Co3 Rh2 (I4/mmm, no. 139) was studied in BEEF-vdW, where its net magnetic moment equals 5.40 μB/formula unit.

Within PBE+U, Ca3 Ge2 Mn1 O8 (C2/c, no. 15) (remark: another spin order may be lower) is found to have a total moment μ_tot of 5.00 μB per formula unit.

Within DFT-PBE, S4 Sn1 V1 (P-3m1, no. 164) (remark: another spin order may be lower) is found to have a total magnetization per formula unit of 1.01 μ_B.

Ta5Fe4Cu (P4/mmm) was studied in hybrid DFT (HSE06) (remark: another spin order may be lower), where its total spin moment per formula unit equals 5.01 μB.

Cd3 P4 Rb2 Sn1 (Cm, no. 8) was studied in HSEsol, where its magnetic moment equals 0.00 μB/formula unit.

Within DFT (r2SCAN), B3 Fe7 (P63mc, no. 186) is found to have a total spin moment per formula unit of 16.14 μB.

Within DFT-PBEsol, YScSe3 (Pnma) is found to have a total magnetic moment per formula unit of 0.00 μB.

K2PoO3 (Cm) was studied in hybrid DFT (HSE06), where its magnetic moment equals 0.00 μB per formula unit.

Within MS-PBEl, Al1 Ga1 V6 (P-4m2, no. 115) (remark: another spin order may be lower) is found to have a total magnetic moment of 2.86 μB per formula unit.

Within r²SCAN+rVV10, Hf1 Te8 W4 (F-43m, no. 216) is found to have a total magnetization per formula unit of 0.00 μ_B.

K2LiAlH6 (P63mc) was studied in DFT (r2SCAN), where its magnetic moment per formula unit equals 0.00 μB.

Within DFT (r2SCAN), Co3 Pt3 Ti2 (Pmmm, no. 47) is found to have a magnetic moment of 2.69 μB per formula unit.

Within B3LYP, Al2 Au1 In1 Li2 Pd2 Ti3 (Imm2, no. 44) is found to have a total spin moment of 0.00 μB/formula unit.

Within DFT (r2SCAN), Li12CH16 (I-43m, no. 217) is found to have a total magnetic moment per formula unit of 0.00 μB.

Within DFT (r2SCAN), Fe1 Ga1 Ir6 (P4/mmm, no. 123) is found to have a magnetic moment per formula unit of 3.53 μB.

ErCuPb (P63mc) was studied in DFT-PBEsol (remark: other calculations of this phase find no net moment), where its net magnetic moment equals 2.64 μB/formula unit.

Within DFT (r2SCAN), Cs1 O6 Pt3 (Cmcm, no. 63) is found to have a magnetic moment of 0.00 μB per formula unit.

Within HSE03, Br1 Cr1 S1 (Pmmn, no. 59) is found to have a magnetic moment of 3.0 μB/formula unit.

Within r²SCAN+rVV10, Cr5 S8 (C2/m, no. 12) (remark: the magnetic order is undecided) is found to have a net magnetic moment of 8.00 μB/formula unit.

Al6 Mo1 Ti1 (P4/mmm, no. 123) was studied in DFT (r2SCAN), where its magnetic moment equals 0.00 μB/formula unit.

Cu3 Nb1 Ti4 (P4/mmm, no. 123) was studied in DFT (r2SCAN) (remark: another spin order may be lower), where its net magnetic moment equals 2.81 μB/formula unit.

Within r²SCANh, Hf1 N2 Ra1 (Pna21, no. 33) is found to have a magnetic moment of 0.00 μB per formula unit.

Within DFT-PBE, Ta5Fe4P4 (I4/m) (remark: other calculations of this phase find no net moment) is found to have a magnetic moment of 2.30 μB per formula unit.

Within DFT (LDA), Co1 Ni1 Ru2 (P-6m2, no. 187) (remark: another spin order may be lower) is found to have a total spin moment of 0.65 μB/formula unit.